1. CuAuGa2Te4 (I-4): r2SCAN+rVV10 number of electrons in occupied 4p states per Ga atom 1.9, number of electrons in occupied 5s states per Te atom 1.7, band center ε_5s − E_VBM of occupied Te states -11.92 eV, number of electrons in occupied 5p states per Te atom 4.4, band center ε_5p − E_VBM of occupied Te states -3.45 eV
2. BaAgTeF (P4/nmm), n-type carriers: r2SCAN + SOC thermopower at 900 K for a doping level of 1e+18 cm⁻³ -541 μV/K, thermopower at 900 K for a doping level of 1e+19 cm⁻³ -347 μV/K, thermopower at 900 K for a doping level of 1e+20 cm⁻³ -189 μV/K, thermopower at 900 K for a doping level of 1e+21 cm⁻³ -114 μV/K
3. Mg2HgZnSe4 (I-42m): r2SCAN+rVV10 elastic shear modulus 18.2 GPa, E-modulus 49.3 GPa, Poisson's ratio ν 0.35, mass density 5.09 g/cm^3, bulk modulus 54.9 GPa, A^U 1.1
4. Zr15WN16 (P-3m1), (10-10) surface: r²SCAN γ_surf 2.05 J m⁻²
5. BeZnSi2P4 (I-4): Boltzmann equation in r2SCAN Wigner coherence term as a fraction of the total lattice thermal conductivity at 300 K (r2SCAN, Boltzmann transport) 0.17 %, max-to-min anisotropy ratio of the phonon thermal conductivity at 300 K from r²SCAN BTE calculations 1.08, lowest principal lattice thermal conductivity at 300 K from the phonon Boltzmann equation with r2SCAN force constants 37.65 W m⁻¹ K⁻¹, mean phonon Γ/ω at 300 K (r2SCAN BTE) 0.37 %, directionally averaged lattice thermal conductivity κL at 300 K from the r2SCAN phonon BTE 39.59 W m⁻¹ K⁻¹
6. C10H4Br2N4S4 (P2_1/c): r2SCAN+rVV10 energy above the convex hull 381 meV/atom, cohesive energy (E_coh) 4.82 eV per atom, mass density 2.19 g/cm^3
7. Mn5GeSi2 (Amm2): r²SCAN elastic shear modulus 81.0 GPa, E-modulus 204 GPa, Poisson's ratio ν 0.26, mass density 6.41 g/cm^3, bulk modulus 141 GPa, A^U 0.45
8. amorphous O0.6667Hf0.3333, Tl-for-Hf substitution, mean over sites, Fermi level at the valence band's top, against hcp Tl and hcp Hf: r²SCAN (remark: the same calculation in HSE06 failed its lab check; a learned potential made the glass) defect formation enthalpy in charge state 0 10.45 eV, defect formation enthalpy in charge state -1 10.90 eV, defect formation enthalpy in charge state -2 14.00 eV, defect formation enthalpy in charge state -3 16.08 eV
9. In4As3P (P-43m): HSE06 + SOC intrinsic electrical conductivity divided by the relaxation time at 600 K 0.013 ×10¹⁸ per Ω m s, intrinsic electrical conductivity divided by the relaxation time at 900 K 0.15 ×10¹⁸ per Ω m s
10. V8N (P4_2/mnm): PBEsol a 8.617 angstrom, unit-cell edge length c 2.938 angstrom, mass density 6.417 g/cm^3, average nearest-neighbor distance 2.181 angstrom
11. AlB2-type TaB2 (P6/mmm), -0.5% uniaxial strain along [0001]: PBEsol computed VBM–CBM gap 0.00 eV; vs observed: unstrained TaB2 (P6/mmm): band gap 0 eV (metallic, no gap)
12. Cs8Mg4(TeO4)(SeO4)7·24H2O (P1): r²SCAN E_f -1.28 eV per atom
13. CuP2MoSe6 (C2/c): r2SCAN+rVV10 magnetization M 0.30 μB/atom
14. HfVGe (P4/nmm): r²SCAN mean atomic volume 16.5 A^3/atom
15. Na3Bi4O4Cl7 (I4/mmm): HSE06 computed VBM–CBM gap 3.21 eV
16. Au2CdSiTe4 (I-4): PBEsol lowest Γ-point phonon frequency excluding acoustic modes (imaginary reported as negative) 18.25 cm⁻¹
17. Pt3Sb2 (P-3m1): r²SCAN hyperbolic bandwidth 0.00 eV, average interband contribution to Im(ε) in the 800–2500 nm range 40
18. LaPd8Au4 (I4/mmm): r²SCAN product of resistivity and electron mean free path along the least favourable axis 20.2 ×10⁻¹⁶ Ω m²
19. Li2Nb2Se3S (P3m1), -3% uniaxial strain along [11-20]: HSE06 lowest Γ-point phonon frequency excluding acoustic modes (imaginary reported as negative) 47.32 cm⁻¹
20. Na2Ir(OH)6 (P-1): r2SCAN+rVV10 exfoliation energy per unit area 35.3 meV/Å²
21. LiRhI4 (C2/m): r2SCAN + SOC valence-band spin splitting Δv 0.00 meV, VB spin-splitting coefficient α 0.00 eV Å, energy separation of the spin-split conduction bands 0.00 meV, spin-splitting strength α in the conduction band 0.00 eV Å
22. Ba2CaPd3O6 (Fmmm), neutral Pd-site vacancy, site 16n at 0.16 0 0.15, Pd-rich: r²SCAN energy of formation 1.71 eV
23. Y3AlO6 (Cmc21): r²SCAN (remark: signs depend on the cell's orientation) Pockels tensor component r23 -1.05 pm/V, Pockels tensor component r33 0.92 pm/V, Pockels tensor component r51 -0.85 pm/V, Pockels tensor component r13 -0.62 pm/V, Pockels tensor component r42 -0.31 pm/V
24. Cr5Rh6Al (Immm): r²SCAN principal EFG component Vzz at the Al site 0.66 ×10²¹ V/m², Al quadrupolar asymmetry parameter ηQ 0.17, magnitude of e²qQ/h at the Al site 2.34 MHz, Al NQR frequency ν_NQR (highest line) 0.698 MHz
25. WCu5 (Amm2): r²SCAN maximum first-shell bond length around tungsten 2.694 angstrom
26. amorphous Ge0.28As0.21S0.51: a learned potential ρ 3.245 g/cm^3, number density (ρN) 37.275 atoms/nm³, ⟨r⟩ 2.751
27. LaAu2Sn2 (I4/mmm): r²SCAN average Bader volume of La 24.0 Å^3, average Bader volume of Au 26.2 Å^3, average Bader volume of Sn 23.1 Å^3
28. Zr2TiO3 (P-6), gap: HSE06, wavelength: 365, period: 100, width: 30, height: 150: r2SCAN, with independent particles thin-film refractive index (n) at λ = 365 nm 2.05, k_film(365 nm) 2.32
29. NiGeRuO5 (P-1): r2SCAN+U largest atomic magnetic moment 1.64 Bohr magnetons, magnetic energy difference ΔE = E_other − EFM (lowest-energy other order) -43 meV per magnetic atom
30. amorphous BZrSiAlOxNy (B:Zr:Si:Al = 55:21:18:6, O:N = 61:39): r²SCAN (remark: a learned potential made the glass) low-frequency dielectric constant 8.512
31. YInSe3 (P3m1), neutral H interstitial, 35-atom cell: LDA computed occupied-unoccupied gap 0.000 eV
32. CrSbO4 (Cmmm), at 600 K: r2SCAN+U intragrain lattice thermal conductivity along a for a grain size of 100 nm 12 W m⁻¹ K⁻¹, phonon thermal conductivity in the b direction inside one 100 nm grain 9.8 W m⁻¹ K⁻¹, single-grain lattice thermal conductivity κl (c axis, 100 nm grain) 21 W m⁻¹ K⁻¹